DFT results

Zr2La2O7 pyrochlore (331)
functional: r²SCAN
specific surface energy: 1.24 J/m²

AuIn [Pnma]
functional: HSE06
lowest zone-centre optic mode frequency (negative when imaginary): 37.02 cm-1

Zn0.73Ga0.13Mg0.08W0.06O1.185 glass
functional: r2SCAN+rVV10
remark: a learned potential made the glass
ρ: 5.455 g/cm3
Young's modulus (Y): 89.342 GPa
average cation coordination number: 4.289
mean bond distance: 1.960 Å
energy of formation: -1.791 eV/atom

NpHCl2 [P63/mmc]
functional: HSE06
computed energy gap: 3.47 eV